O14 P5 Sb1 (Pnma, #62), point defect N(O), position 8d, fractional coordinates 0.12, 0.5, 0.68, growth limit with the lowest E_form for this defect / r2SCAN with HSE06 band edges (remark: further charges may be stable) / charge-state 0 formation energy (E_F at the VB maximum) 2.46 eV / charge-state -1 formation energy (E_F at the VB maximum) 3.63 eV
B-Ta2O5 (C2/c), Si on Ta's site, in the growth that favours it most / r2SCAN with HSE06 band edges / charge-state +1 formation energy (E_F at the VB maximum) 2.23 eV / charge-state -1 formation energy (E_F at the VB maximum) 4.34 eV
ZnGa2O4 (Imma), Zn vacancy, in the growth that favours it most / r2SCAN with HSE06 band edges (remark: further charges may be stable) / charge-state +2 formation energy (E_F at the VB maximum) 4.49 eV / charge-state +1 formation energy (E_F at the VB maximum) 5.32 eV / charge-state 0 formation energy (E_F at the VB maximum) 4.36 eV / charge-state -1 formation energy (E_F at the VB maximum) 5.06 eV / charge-state -2 formation energy (E_F at the VB maximum) 6.25 eV
ZnGa3ON3 (P1), Ga vacancy, site 1a at 0.5 0.0 0.51, in equilibrium with the phases into which the crystal would decompose / r2SCAN with HSE06 band edges (remark: further charges may be stable) / charge-state -3 formation energy (E_F at the VB maximum) 12.25 eV
Sr(OH)2 (Pnma), Y on Sr's site, in the growth that favours it most / r2SCAN with HSE06 band edges / charge-state +1 formation energy (E_F at the VB maximum) -2.79 eV / charge-state 0 formation energy (E_F at the VB maximum) 2.87 eV / charge-state -1 formation energy (E_F at the VB maximum) 8.61 eV
LiCl·H₂O (Cmcm, #63), point defect Liᵢ, at the defect's most favorable μ limit / r2SCAN with HSE06 band edges (remark: further charges may be stable) / charge-state +1 formation energy (E_F at the VB maximum) -2.34 eV
CaMg2N2 (P-3m1), S on N's site, in the growth that favours it most / r2SCAN with HSE06 band edges (remark: further charges may be stable) / charge-state +1 formation energy (E_F at the VB maximum) -0.05 eV / charge-state 0 formation energy (E_F at the VB maximum) 3.19 eV
C₇H₇LiO₄ (P2₁/c, #14), point defect F(O), 4e (0.07, 0.14, 0.79), μ_i from equilibrium with the host's decomposition phases / r2SCAN+rVV10 with HSE06 band edges / charge-state 0 formation energy (E_F at the VB maximum) 3.02 eV / charge-state -1 formation energy (E_F at the VB maximum) 4.98 eV
Cu2 Mg1 S4 Ti1 (I4̄2m, #121), point defect F(S), at the defect's most favorable μ limit / r2SCAN with HSE06 band edges (remark: further charges may be stable) / charge-state +1 formation energy (E_F at the VB maximum) 0.55 eV / charge-state 0 formation energy (E_F at the VB maximum) 2.12 eV
Cd2 Mg1 Te4 Zn1 (I4̄, #82), point defect F(Te), at the defect's most favorable μ limit / r2SCAN+rVV10 with HSE06 band edges / charge-state +1 formation energy (E_F at the VB maximum) 1.18 eV / charge-state 0 formation energy (E_F at the VB maximum) 2.87 eV / charge-state -1 formation energy (E_F at the VB maximum) 3.78 eV / charge-state -2 formation energy (E_F at the VB maximum) 6.54 eV / charge-state -3 formation energy (E_F at the VB maximum) 9.04 eV
Ba1 Mg1 O2 (P4/nmm, #129), point defect Cl(O), Wyckoff position 2c at (0.25, 0.25, 0.66), growth conditions giving the defect its lowest formation energy / r2SCAN with HSE06 band edges (remark: further charges may be stable) / charge-state 0 formation energy (E_F at the VB maximum) 2.51 eV
O3 Pb1 Ti1 (C2/c, #15), point defect V(Pb), at the defect's most favorable μ limit / r2SCAN with HSE06 band edges (remark: further charges may be stable) / charge-state +2 formation energy (E_F at the VB maximum) 1.25 eV / charge-state +1 formation energy (E_F at the VB maximum) 2.51 eV / charge-state 0 formation energy (E_F at the VB maximum) 3.07 eV / charge-state -2 formation energy (E_F at the VB maximum) 4.88 eV
P4 Pr3 Rb3 S16 (P1̄, #2), point defect Pr(Rb), Wyckoff position 2i (0.23, 0.42, 0.65), at the chemical potential limit that most favours the defect / r2SCAN+rVV10 with HSE06 band edges (remark: further charges may be stable) / charge-state +2 formation energy (E_F at the VB maximum) -1.37 eV / charge-state +1 formation energy (E_F at the VB maximum) 0.83 eV / charge-state 0 formation energy (E_F at the VB maximum) 2.73 eV
β-GeS2 (P21/c), Cl on S's site, site 4e at 0.22 0.04 0.38, in the growth that favours it most / r2SCAN+rVV10 with HSE06 band edges / charge-state +1 formation energy (E_F at the VB maximum) -0.80 eV / charge-state 0 formation energy (E_F at the VB maximum) 1.18 eV / charge-state -1 formation energy (E_F at the VB maximum) 3.56 eV
In1 Na3 Se6 Tm2 (C2/m, #12), point defect Mg(Tm), at the defect's most favorable μ limit / r2SCAN+rVV10 with HSE06 band edges (remark: further charges may be stable) / charge-state +1 formation energy (E_F at the VB maximum) 0.66 eV / charge-state 0 formation energy (E_F at the VB maximum) 0.57 eV / charge-state -1 formation energy (E_F at the VB maximum) 0.93 eV
BaSi2-type BaGe₂, point defect Ga(Ge), Wyckoff position 4c at (0.42, 0.25, 0.59), growth conditions giving the defect its lowest formation energy / r2SCAN with HSE06 band edges / charge-state 0 formation energy (E_F at the VB maximum) 0.82 eV / charge-state -1 formation energy (E_F at the VB maximum) 1.08 eV